| compound | space group | functional | result |
|---|---|---|---|
| GaAl5Sb6 | No. 8 | PET-MAD-S 1.6 (machine-learned potential) | unit cell volume (24 atoms) 706.9 Å³ |
| KEuPSe4 | No. 11 | r²SCAN+D3 | unit cell volume (Z = 2) 397.6 Å³ |
| Sr2AgAu3Al6 | No. 187 | PET-OMAD-S (machine-learned potential) | unit cell volume (12 atoms) 234.1 Å³ |
| YCoC2 | No. 38 | PBEsol | unit cell volume (Z = 2) 93.29 Å³ |
| YTa2N4 | No. 63 | r2SCAN | unit cell volume (28 atoms) 326.8 Å³; volume per atom 11.67 Å³ |
| MnPt3 | No. 194 | CHGNet 0.3.0 (machine-learned potential) | unit cell volume 243.4 Å³; number of atoms in the cell 16 |
| rock-salt sodium fluoride | - | PET-OMAD-S (machine-learned potential) | unit cell volume 100.4 Å³; number of formula units Z 4 |
| Sr2SbCl | No. 123 | PBE | unit cell volume 141.6 Å³; number of formula units Z 1 |